{"formula": "Zr9ScO20", "sg": "P1, no. 1", "xc": "DFT-r2SCAN", "computed total gap width in the non-metallic spin channel [eV]": 4.68}
{"formula": "HgCu3Rb4F12", "sg": "Im-3m, no. 229", "xc": "DFT-r2SCAN", "computed total gap width in the non-metallic spin channel [eV]": 2.05}
{"formula": "Rb3NaU2Te6", "sg": "C2/m", "xc": "r²SCAN+rVV10", "computed total gap width in the non-metallic spin channel [eV]": 2.30}
{"formula": "Ce2N2H", "sg": "P-3m1", "xc": "DFT-r2SCAN", "computed total gap width in the non-metallic spin channel [eV]": 1.97}